Calculated properties

Calculations on AgCuB2Se4 (I-4, #82) (temperature: 900, bands: hse06, carriers: electrons, doping: 19) with AMSET without the carriers' screening of phonons (r²SCAN's bands fitted to HSE06's, with spin-orbit coupling) yield a relative contribution of polar optical phonons to electron scattering in the pure crystal at 900 K of 91 %, a Fröhlich scattering rate for electrons in the pristine material at 900 K of 70.0 per ps and a Seebeck coefficient calculated with AMSET at 900 K and an electron concentration of 10¹⁹ cm⁻³ of -399 μV/K.